hexagonal LiCu₂Sn (P6₃/mmc), compare: mixture by PBEsol → V_0 (PBEsol) 14.72 Å3/atom, PBEsol formation enthalpy ΔH_f at 0 K -0.199 eV per atom
Ba3CS (P-1), compare: mixture by PBEsol → V_0 (PBEsol) 37.60 Å3/atom, PBEsol formation enthalpy ΔH_f at 0 K -0.811 eV per atom, largest magnetic moment on any atom in GGA-PBEsol 0.00 μB